compound, symmetry, method, result
MgZnSSe, P63mc, DFT-HSE06, cell volume 183.3 Å³; number of formula units Z 2; volume per atom 22.91 Å³
RhOs3Te8, R-3, DFT-r2SCAN, volume of the conventional unit cell (hexagonal axes) 806.0 Å³; number of formula units Z 3; volume per atom 22.39 Å³